monoclinic Cs2O12SnW3 (C2) by r²SCAN → mean Bader charge (Cs) 0.92 e, mean Bader charge (Sn) 2.66 e, mean Bader charge (W) 3.14 e, mean Bader charge (O) -1.16 e
ZrTaGa (P4/nmm) by GGA-PBEsol → lowest optical phonon at the zone centre (negative if imaginary) 103.7 cm⁻¹
cubic MgSe4Y2 (Fd-3m), Ca_Y by r²SCAN+rVV10 with HSE06 band edges (remark: further charges may be stable) → transition level above valence band (0/-1) 0.31 eV, transition level below conduction band (0/-1) 1.86 eV
monoclinic Ag4AuPt (C2/m) by r²SCAN → bulk modulus 133 GPa
cubic NbSn (P213), (100)-oriented surface by r²SCAN → adsorption energy of whole H2O in r2SCAN -0.67 eV
InGa2Se3 (C2/m) by PBEsol0 → calculated band gap 2.41 eV
tetragonal BeP2Sn (I-42d), temperature: 300 by Boltzmann equation in PET-MAD, on a structure that the potential relaxed and DFT didn't → share of the lattice thermal conductivity that is tunnelling between modes at 300 K by the Boltzmann equation in a learned potential 0.00 %, share of the heat-carrying phonons' scattering that is by four-phonon collisions at 300 K by the Boltzmann equation in a learned potential 7.0 %, free path beyond which half of the heat is carried at 300 K by the Boltzmann equation in a learned potential 389.6 nm, lattice thermal conductivity along a at 300 K by the Boltzmann equation in a learned potential 34.39 W/(m K), lattice thermal conductivity along b at 300 K by the Boltzmann equation in a learned potential 34.39 W/(m K), lattice thermal conductivity along c at 300 K by the Boltzmann equation in a learned potential 30.97 W/(m K)
tetragonal Ag2O4Zn (I41/a), holes in the valence band by r²SCAN + SOC (remark: The undoped crystal's own electrons and holes change the coefficient by 10 μV/K or more up to 10¹⁹ per cm³ at 900 K, and the second set's often at heavier doping and lower temperature too. Those values, of which some even have their sign reversed, hang on the gap, and on giving electrons and holes the same relaxation time. r2SCAN usually makes a gap too narrow. HSE06 gives these bands a gap of 2.18 eV) → Seebeck coefficient at 600 K (doping 1e+18 per cm³) 787 μV/K, Seebeck coefficient at 600 K (doping 1e+19 per cm³) 598 μV/K, Seebeck coefficient at 600 K (doping 1e+20 per cm³) 399 μV/K, Seebeck coefficient at 600 K (doping 1e+21 per cm³) 201 μV/K
tetragonal LaSiZn (I-4m2), (100)-oriented surface, 4.2 Å film by r²SCAN → surface ionization energy 2.87 eV
orthorhombic CaGa4S7 (Pmn21) by r²SCAN → electrons per atom (filled shells, Ga 4s) 1.0, band centre from the valence band top (filled shells, Ga 4s) -7.18 eV, electrons per atom (filled shells, Ga 4p) 1.7, electrons per atom (filled shells, S 3p) 4.7, band centre from the valence band top (filled shells, S 3p) -1.92 eV
monoclinic F4MnTl (C2/c) by r²SCAN+U and HSE06 → electronic permittivity 3.02, ionic permittivity 10.9, refractive index 1.74, birefringence 0.008, reflectance below the gap 0.073, electronic polarisability 8.71 Å³ per formula unit
rhombohedral La5Sb8Y3 (R-3m) by HSE → calculated band gap 0.00 eV
monoclinic AgCl5RbTm (C2/c) by r²SCAN+rVV10 → hole mass (normal to the bc plane) 2.3 m_e, hole mass (along b) 3.2 m_e, hole mass (along c) 4.4 m_e
Li4SeS (P4/mmm) by r²SCAN shifted to the HSE06 gap → refractive index at 589 nm (across c) 2.04, refractive index at 589 nm (along c) 2.05
La2MgPd5 (I4mm) by r²SCAN → mean Bader basin volume (La) 20.4 Å³, mean Bader basin volume (Mg) 7.3 Å³, mean Bader basin volume (Pd) 23.0 Å³
tetragonal Al2As4BeSi (I-42m), bands: hse06, direction: fastest, kelvin: 300, field: 100, length: 50 by ensemble Monte Carlo (on r²SCAN's valleys corrected by HSE06) → electron mobility along the field by Monte Carlo 670 cm²/(V s)